Computed values

crystal  space group  method  result
Mg6NPAs2  Fm-3m  SevenNet-l3i5 (machine-learned potential)  cell volume 750.2 Å³; number of formula units Z 4
Li2O  Fm-3m  PBEsol+D3(BJ)  cell volume (12 atoms) 92.81 Å³
P2TeS8  C2/m  HSE06+D3  cell volume 602.6 Å³; number of atoms in the cell 22
Mg2AsPS6  R3  MACE-MPA-0+D3(BJ) (machine-learned potential)  cell volume (hexagonal axes) 628.9 Å³; number of atoms in the cell 30